GGA-PBEsol predicts that Br5 I1 Pt1 Tl2 [I4mm] (remark: doubtful) has an electron effective mass m* of 0.35 m0.
r²SCAN predicts that Ca2 Ir1 O6 Rh1 [P2<sub>1</sub>/c] has a density ρ of 6.89 g/cm^3, a ΔE vs. competing phases of 25 meV per atom, an E<sub>coh</sub> per atom of 5.26 eV per atom and an electronic density of states at the Fermi level N(E<sub>F</sub>) of 0.23 per eV per atom.
r2SCAN with HSE06 band edges predicts that the CuTe/Ge (111) contact (remark: this method failed its lab check) has an electron injection barrier of 0.24 eV and a hole injection barrier of 0.41 eV.
r²SCAN gives In1 Ni2 Sm2 [Cmmm] a bulk modulus B<sub>0</sub> of 79 GPa.
r2SCAN+rVV10 predicts that Cl5 P1 [C2/m] has a ratio of bulk to shear moduli (K/G) of 3.13, a v<sub>l</sub> of 3.07 km s⁻¹, a S-wave velocity V<sub>S</sub> of 1.45 km s⁻¹, a mean acoustic wave velocity of 1.64 km s⁻¹, a Debye temperature of 167 K and a κ<sub>ph</sub>,min of 0.39 W/(m·K).
r²SCAN predicts that Cu1 Pd1 Rh1 V1 [P4mm] has a vanadium electric field gradient (V<sub>zz</sub>) of 0.58 ×10²¹ V/m², a (V<sub>xx</sub> − V<sub>yy</sub>)/V<sub>zz</sub> at the V site of 0.00, a V NQCC (absolute value) of 0.735 MHz, a highest ν<sub>NQR</sub>(V) of 0.157 MHz, a rhodium electric field gradient (V<sub>zz</sub>) of -5.86 ×10²¹ V/m² and a (V<sub>xx</sub> − V<sub>yy</sub>)/V<sub>zz</sub> at the Rh site of 0.00.
r2SCAN shifted to the HSE06 gap gives Au1 Ge1 Sc1 [F-43m] a linear absorption coefficient (direct transitions, 589 nm) of 39 per μm and a η<sub>max</sub> of an ideal 0.5 μm thick solar cell (direct transitions only) of 7.7 %.
r²SCAN gives MgZr(SO4)3 [R3c] a largest linear electro-optic coefficient of 2.74 pm/V, a maximum n³r of 11.3 pm/V and a maximum n³r/ε with ε along the applied field of 1.56 pm/V.
r2SCAN+rVV10 predicts that Cu1 Rb2 Te4 V1 [Fddd] has an average Bader charge of Rb of 0.80 e, an average Bader charge of Cu of 0.19 e, an average Bader charge of V of 1.16 e and an average Bader charge of Te of -0.74 e.
HSE predicts that K2 N2 O5 [P1] has a calculated bandgap energy of 4.3 eV.
r²SCAN gives Ni1 Si1 Ta1 [F-43m] (biaxially strained by +2% in the (001) plane) a density of states within about 0.2 eV of the Fermi energy of 0.705 states/eV per atom, a Fermi velocity averaged over the Fermi surface of 3.895 10⁵ m/s, an intraband plasma frequency ω<sub>p</sub> (isotropic average) of 4.634 eV, a basal-plane Drude plasma energy ħω_p of 4.590 eV, an unscreened plasma frequency along c of 4.723 eV and a direction-averaged ρλ of 9.656 10⁻¹⁶ Ω m².
r2SCAN+U predicts that Ba2 Mo1 O6 Ti1 [I4/mmm] has an elastic modulus c<sub>11</sub> of 332 GPa, an elastic modulus c<sub>12</sub> of 95.9 GPa, an elastic modulus c<sub>13</sub> of 105 GPa, an elastic modulus c<sub>33</sub> of 307 GPa, an elastic modulus c<sub>44</sub> of 71.6 GPa and an elastic modulus c<sub>66</sub> of 111 GPa.
r2SCAN with hybrid band edges predicts that amorphous Al<sub>0.5</sub>Si<sub>0.5</sub>O<sub>0.39</sub>N<sub>0.91</sub> in contact with GaN (remark: a learned potential made the glass; this method failed a lab check: barrier for electrons) has a conduction band discontinuity (Al<sub>0.5</sub>Si<sub>0.5</sub>O<sub>0.39</sub>N<sub>0.91</sub> minus GaN) of 2.25 eV.
r2SCAN+rVV10 gives As4 Ga7 P2 Sb1 [R3m] an E<sub>f</sub> of -0.4 eV per atom.
r²SCAN predicts that Ir3 Ru1 [Pm-3m] has a Fermi-level density of states of 0.83 per eV per atom.
HSE06 + spin-orbit coupling gives electrons in Cs1 S3 [P-1] a maximum S²σ/τ at room temperature of 4.6 ×10¹⁰ W/(m K² s), a maximum S²σ/τ at 600 K of 6.9 ×10¹⁰ W/(m K² s) and a maximum S²σ/τ at 900 K of 9.7 ×10¹⁰ W/(m K² s).
HSE predicts that Tl<sub>Sn</sub> in O4 Sn2 Ti1 [P4<sub>2</sub>/mbc] (substituted fraction x = 1/8) (remark: doubtful: it includes the strain energy of another functional's geometry) has a substitution energy of 1.5 eV.
GGA-PBEsol predicts that ordered Mg<sub>0.5</sub>Zn<sub>0.5</sub>Ti [P4mm] (in the MgSc<sub>2</sub>Zn lattice) has a calculated bandgap energy of 0.0 eV.
r²SCAN predicts that Ge2 Mg3 Pt1 Y3 [P-62m] has a germanium electric field gradient (V<sub>zz</sub>) of -4.32 ×10²¹ V/m², a (V<sub>xx</sub> − V<sub>yy</sub>)/V<sub>zz</sub> at the Ge site of 0.00, a Ge NQCC (absolute value) of 20.5 MHz and a highest ν<sub>NQR</sub>(Ge) of 3.41 MHz.
r²SCAN predicts that cubic NpPd<sub>3</sub> has a magnetic moment per atom of 0.0 μB per atom.
r²SCAN gives δ-AuSn [P63/mmc] a density ρ of 11.39 g/cm^3, a ΔE vs. competing phases of -33 meV per atom, an E<sub>coh</sub> per atom of 3.47 eV per atom and an electronic density of states at the Fermi level N(E<sub>F</sub>) of 0.32 per eV per atom. When it is measured, the density is 11.74 g/cm³ (δ, NiAs type).
r2SCAN+SOC gives As1 Ca2 I1 [P3m1] (remark: doubtful) a m<sub>h</sub>* (harmonic average over directions) of 1.057 m0.
r2SCANh gives Ag2 Hg1 Se2 Si1 Te2 [Fmm2] (nonmagnetic calculation) a calculated E<sub>g</sub>^dir of 0.78 eV and a density ρ of 6.21 g/cm^3.
r²SCAN gives Ag2 F6 Ir1 [C2/m] a magnetization of 0.088 T.
r²SCAN gives the (10-1) face of Gd2 O7 Si2 [P2<sub>1</sub>/c] (O termination above O, O and O, from the bulk band edges) a conduction band minimum below the vacuum level of 3.1 eV.
r2SCAN+rVV10 gives Sb1 Sr2 [I4/mmm] an elastic shear modulus of 23 GPa and an E of 55 GPa.
r²SCAN gives BaAu2Al2 [I4/mmm] a color coordinate L* of 82, a color coordinate a* of 1, a color parameter b* of -1 and a CIELAB chroma C* of 1.
r²SCAN gives Ca2 Ge1 O4 [Fddd] (evaluated at temperature T = 300 K) a cubic anharmonic force as a percentage of the harmonic force at classical thermal displacements of 16, a four-phonon percentage of the total scattering rate of heat-carrying phonons of 5 and a tunnelling contribution as a percentage of thermal conductivity of 7.
r2SCAN+rVV10, harmonic predicts that Ba1 In2 Pd2 [P2<sub>1</sub>/m] has a minimum optical phonon frequency at q = 0 (r2SCAN, imaginary given as negative) of 38 cm^-1, a highest Γ-point phonon frequency without LO-TO splitting (r2SCAN) of 174 cm^-1, a lowest cell-doubling phonon frequency (r2SCAN, negative if imaginary) of 18 cm^-1, a r²SCAN minimum phonon frequency (negative if imaginary, otherwise set to 0) of 0 cm^-1, a highest r2SCAN phonon frequency of 176 cm^-1 and an average phonon frequency ⟨ω⟩ calculated with r2SCAN of 102 cm^-1.
r2SCAN+rVV10 predicts that Cs1 K1 Se3 Si1 [C2/m] has a cesium electric field gradient (V<sub>zz</sub>) of 4.52 ×10²¹ V/m², a (V<sub>xx</sub> − V<sub>yy</sub>)/V<sub>zz</sub> at the Cs site of 0.29, a Cs NQCC (absolute value) of 0.375 MHz, a highest ν<sub>NQR</sub>(Cs) of 0.080 MHz, a potassium electric field gradient (V<sub>zz</sub>) of -0.84 ×10²¹ V/m² and a (V<sub>xx</sub> − V<sub>yy</sub>)/V<sub>zz</sub> at the K site of 0.75.
HSE gives Mo1 O3 Y1 [Pnma] (uniaxial strain ε = +2.4% along [001]) (remark: not the ground state) a calculated bandgap energy of 1.7 eV.
HSE gives V<sub>Sr</sub><sup>0</sup> (site 1 of 3) in ordered Ba<sub>0.25</sub>Sr<sub>0.75</sub>ZrO<sub>3</sub> [Pm] (simulation box of 40 atoms) a calculated maximum bandgap in the neighbourhood of the Fermi energy of 4.537 eV, a calculated electronic gap between occupied and empty levels of 0.000 eV, a net spin magnetisation per cell of 2 Bohr magnetons and a largest on-site spin moment of 0.247 Bohr magnetons.